Computed values

Formula  Symmetry  Case  Functional  Remark  Result  lab value
trigonal MgZn4Te5  P3m1  indium replacing magnesium  r2SCAN+rVV10, against HSE06's band edges  -  donor ionisation energy (EC − ED) 0.64 eV; acceptor level position above Ev 1.65 eV; energy separation between the deepest defect level and the nearest band edge 0.64 eV  -
rhombohedral PbTa2V2O11  R-3m  electrons  r2SCAN+SOC  -  maximum PF/τ at 300 K with a Seebeck coefficient of at least 100 μV/K in magnitude 5.0 ×10¹⁰ W/(m K² s)  -
Hf4Nb2Al3C3  C2/c  -  DFT (r2SCAN)  -  zz component of the Nb electric-field-gradient tensor in its principal axis system 3.79 ×10²¹ V/m²; electric field gradient asymmetry η at the niobium nucleus 0.32; absolute value of eQV_zz/h at the niobium nucleus 29.3 MHz; position of the highest-frequency peak in the niobium NQR spectrum 4.85 MHz  -
tetragonal CaZn4S5  I-4m2  -  DFT (LDA)  -  enthalpy of formation -1.1 eV per atom  -
NiPdZn6  P4/mmm  -  DFT (r2SCAN)  -  average Ni Bader charge -0.30 e; average Pd Bader charge -0.64 e; average Zn Bader charge 0.16 e  -
trigonal lanthanum oxyselenide  P-3m1  -  DFT (r2SCAN)  -  frequency of the strongest IR mode 274 cm^-1; IR intensity of the most intense mode 2251 km/mol; sum of IR intensities 4009 km/mol; highest infrared-active longitudinal optical mode frequency 524 cm^-1  -
CuAl2-type diiron boride  -  double counting: fixed, bands: pbesol, kelvin: 600  PBEsol+DMFT at 600 K with a fixed double counting  -  magnetic-ion character at the poorer band edge in DMFT, set to 0 if gapless or if a wide band determines the gap 0.00 %; mean persistent Fe moment (DMFT) 1.09 Bohr magnetons  -
orthorhombic LiAcTh2N4  Cmcm  -  DFT (r2SCAN)  -  V/N 17 Å³/atom  -
Mg14HfBi  P-6m2  -  DFT (r2SCAN)  -  ε1 at 633 nm -20; Im(ε) at 633 nm 24  -
CaGeO3  I41/a  -  DFT (r2SCAN)  -  bulk/shear modulus ratio 1.92; P-wave velocity VP 7.04 km/s; shear sound velocity 3.90 km/s; average sound velocity 4.35 km/s; Debye characteristic temperature 564 K; κ_min 1.6 W/mK  longitudinal speed of sound = 6.97 km/s (garnet, polycrystal, sample density 4.35 g/cm3), transverse speed of sound = 3.91 km/s (garnet (tetragonal))
tetragonal YPd5Sn  P4/mmm  -  DFT (r2SCAN)  -  B0 135 GPa  -
ZrRu3C  Pm-3m  -  DFT (r2SCAN)  -  total magnetic moment per atom 0.0 Bohr magnetons per atom  -
orthorhombic CuScHfS4  Imma  copper-on-scandium antisite, in the growth regime where the defect forms most readily  r2SCAN with HSE06 band edges  further charges may be stable  ΔEf(q = -1) with the Fermi energy at the VBM 1.42 eV; ΔEf(q = -2) with the Fermi energy at the VBM 2.27 eV  -
Ga2AsP(100) [zincblende (110)]/aluminum phosphide (110) heterostructure  -  -  r2SCAN+rVV10 with HSE06 band edges  not checked against measurements  valence band offset (Ga2AsP relative to AlP) 1.05 eV; conduction band offset (Ga2AsP relative to AlP) 0.55 eV  -
CdZn4Se5  I-4m2  -  DFT (r2SCAN)  -  mass-specific isochoric heat capacity at 298 K 0.309 J/g·K  -
Hf2Ti3TaN6  C2/m  -  DFT (r2SCAN)  -  Hf 5d PDOS at EF (states/eV/Hf atom) 0.32; Ti 3d PDOS at EF (states/eV/Ti atom) 0.97; Ta 5d PDOS at EF (states/eV/Ta atom) 0.65; N 2p PDOS at EF (states/eV/N atom) 0.12  -
rhombohedral Ca4MnF10  R-3m  -  r2SCAN+U  -  ΔE_hull 11 meV/atom; crystal density 3.44 g/cm³  -
FeSn(PO4)2  P21/m  -  r2SCAN+U and HSE06  -  frequency of the strongest IR mode 892 cm^-1; IR intensity of the most intense mode 1715 km/mol; sum of IR intensities 8618 km/mol; highest infrared-active longitudinal optical mode frequency 1277 cm^-1  -
orthorhombic Mn3Co4Al  Cmcm  -  PET-OMat-S (machine-learned potential)  -  B0 200 GPa  -
orthorhombic IrGeP  Pmn21  -  hybrid DFT (HSE06)  -  theoretical max. energy gap near EF 0.496 eV; theoretical highest occupied to lowest unoccupied eigenvalue gap 0.496 eV  -
Sc2CoAl3  P63/mmc  -  DFT (r2SCAN)  -  logarithmic derivative of the magnetic moment with respect to volume 4.65; B 108 GPa  -
orthorhombic Mn5Fe3  Cmmm  -  DFT (r2SCAN)  -  average Mn Bader charge 0.15 e; average Fe Bader charge -0.25 e  -
Ir(001) on Sr-ended SrHfO3(101) (orthorhombic perovskite structure)  -  -  r2SCAN+rVV10 with HSE06 band edges  -  ΦBn 2.61 eV  -
stolzite (lead tungstate)  -  -  DFT (LDA)  -  G_iso 24.8 GPa; orientation-averaged Young's modulus 67.6 GPa; isotropic transverse contraction ratio 0.365; c11 125 GPa; c12 87.7 GPa; c13 58.7 GPa  -